According to r²SCAN+rVV10, melt-quenched amorphous Zn0.78Ga0.22O1.11 (remark: a learned potential made the glass; this method failed its lab check; its conductivities tend to be low) has a κ_AF(300 K) of 0.756 W m⁻¹ K⁻¹ and a thermal diffusivity α at 300 K of 0.285 mm²/s.

At the r²SCAN+rVV10 level, melt-quenched amorphous Ga0.05Ge0.18Te0.77 (remark: a learned potential made the glass; this method failed its lab check; its conductivities tend to be low) shows a κ_AF(300 K) of 0.129 W m⁻¹ K⁻¹ and a thermal diffusivity α at 300 K of 0.111 mm²/s.

At the r²SCAN+rVV10 level, melt-quenched amorphous Zr0.6Nb0.4O2.2 (remark: a learned potential made the glass; this method failed its lab check; its conductivities tend to be low) shows a κ_AF(300 K) of 0.963 W m⁻¹ K⁻¹ and a thermal diffusivity α at 300 K of 0.396 mm²/s.

At the r²SCAN+rVV10 level, amorphous Al68Ti19Ba13 oxide (remark: a learned potential made the glass; this method failed its lab check; its conductivities tend to be low) shows a κ_AF(300 K) of 1.04 W m⁻¹ K⁻¹ and a thermal diffusivity α at 300 K of 0.459 mm²/s.